formula  space group  method  result
Cu2CdGeSe2S2  #42  r²SCAN  average electronic contribution to the dielectric constant 9.60
Te2SO7  Pmn21  r²SCAN  average electronic contribution to the dielectric constant 3.80; isotropic average of the static dielectric tensor 14.7; average polar phonon energy 55 meV; mean phonon energy 53 meV
YAuTe2  #46  r2SCAN+rVV10 and r2SCAN  average electronic contribution to the dielectric constant 23.13